Calculated properties

r2SCAN predicts that CaCuSi2 (P21/m) has a calculated bandgap of 0.00 eV.

r2SCAN predicts that AgAu₂Zn₆ (#12) has an average Bader volume per Ag atom of 16.8 Å3, an average Bader volume per Au atom of 21.0 Å3 and an average Bader volume per Zn atom of 13.0 Å3.

PBEsol gives LiLa₂FeO₆ (#148) (-0.75% uniaxial strain along [0001]) (remark: not the ground state) a CBM effective mass of 1.09 m0.

r2SCAN+rVV10 gives Fr2NbOCl5 (I4mm) an energy above hull (E_hull) of 0.0 meV/atom, a crystallographic density Dx of 4.48 g/cm3 and a formation energy per atom including spin-orbit coupling of -2.177 eV atom⁻¹.

r2SCAN gives LaFe2Al3 (P6/mmm) a R at λ = 450 nm of 48 %, a R at λ = 550 nm of 53 %, a R at λ = 633 nm of 54 % and a R at λ = 650 nm of 55 %.

r2SCAN predicts that K₂UW₂O₁₀ (#62) has a c-axis hole mass mh,c of 2.7 m0 and a hole effective mass along the b axis of 3.9 m0.

r2SCAN gives Ni₂MnGa (#139) a nickel 3d occupation number per atom of 8.9, a centre of gravity of the occupied Ni 3d states with respect to the Fermi energy of -2.43 eV, a manganese 3d occupation number per atom of 5.6, a centre of gravity of the occupied Mn 3d states with respect to the Fermi energy of -2.97 eV, a gallium 4s occupation number per atom of 1.3 and a centre of gravity of the occupied Ga 4s states with respect to the Fermi energy of -7.80 eV.

PET-OMAD-S (machine-learned potential) predicts that Rb₂SnBr₂I₂ (#139) (on the lattice of Rb2GeBr2I2) has a compression modulus of 24 GPa.

r2SCAN with HSE06 band edges predicts that a vacancy on the oxygen sublattice in Na₂BeSiO₄ (#14) (site 4e at 0.06 0.24 0.38) (remark: further charges may be stable) has a ZPL of the conduction-band-to-defect transition (initial charge state +1) of 3.46 eV, a Franck–Condon relaxation energy on electron trapping by the +1 charge state of 1.48 eV, an average phonon energy for electron capture in charge state +1 of 71 meV, a lower-bound estimate of the Huang–Rhys parameter S for electron trapping in charge state +1 of 20.8, a classical energy barrier to non-radiative electron capture by the defect in charge state +1 of 0.66 eV and a luminescence peak if a centre of charge +1 captures an electron radiatively of 1.97 eV.

r2SCAN predicts that CuZn₂MnS₄ (#121) (remark: without LO-TO splitting) has an ω_max(Γ) of 332 cm-1.

r2SCAN gives Li3In2 (R-3m) (remark: metallic, and in good metals electrons carry most of the heat) a κe (Wiedemann–Franz, 300 K) of 62 W m-1 K-1, a K/G of 1.32, a longitudinal wave velocity of 3.95 km/s, a shear-wave speed cs of 2.42 km/s, a vm of 2.67 km/s, a characteristic Debye temperature Θ of 298 K and a κ_min of 0.69 W m-1 K-1.

HSE06 + SOC predicts that Al0.375Ga0.625P/Al0.8125Ga0.1875As0.1875P0.8125 on GaP(110) has a conduction-band edge of the second layer above that of the first layer of -0.268 eV, a valence-band edge of the first layer above that of the second layer of 0.072 eV, a calculated Eg(first layer) of 2.210 eV and a calculated Eg(second layer) of 2.014 eV.

r2SCAN+rVV10 predicts that C₁₇H₁₄Cl₂O₄ (#2) has a chlorine 3p occupation number per atom of 5.1 and a barycentre of the filled part of the Cl 3p band referenced to the valence band edge Ev of -3.16 eV.

r2SCAN predicts that a KBaAsO₄(100) slab (#62) (terminated by Ba (out of BaO) over O (out of BaO), K, O, 2 O, As, As, 2 O, O, K, BaO, BaO and K) has an energy of occupied surface states above the valence band maximum of 0.28 eV and a direction-averaged surface stress (tensile positive) of -0.1 N/m.

r2SCAN gives ScPt6Cd (P4/mmm) a formation energy of -0.70 eV atom⁻¹.

r2SCAN predicts that Sc₃As₂Se (#164) has a volume per atom of 20.6 Å³ per atom.